First-principles data

PBEsol gives PtPdMn2 in C2/m (remark: not the ground state) a cell volume of 115.5 Å³, a number of atoms in the cell of 8 and a volume per atom of 14.44 Å³.

r²SCAN gives Pb4SnS2Se3 in Cm, no. 8 a cell volume of 557.6 Å³ and a number of atoms in the cell of 20.

PBEsol gives simple cubic Sb a cell volume (1 atom) of 28.51 Å³.

MS1 gives BaMgBO3F in P-6, no. 174 a cell volume (Z = 1) of 95.47 Å³ and a volume per atom of 13.64 Å³.

r²SCAN gives Ba3In(BO3)3 in R-3, no. 148 a cell volume (hexagonal axes) of 1330 Å³ and a number of atoms in the cell of 96.

CHGNet 0.3.0 (machine-learned potential) gives the indium selenide In2Se in Pn-3m, no. 224 a cell volume of 275.6 Å³, a number of formula units Z of 2 and a volume per atom of 45.94 Å³.

PBE+U predicts that intermetallic Gd3Ni6Ga2 in Im-3m, no. 229 has a cell volume of 718.1 Å³ and a number of atoms in the cell of 44.

PET-OMat-S (machine-learned potential) gives intermetallic Nb6Cu7 in R-3m, no. 166 a cell volume (hexagonal axes, 39 atoms) of 576.4 Å³.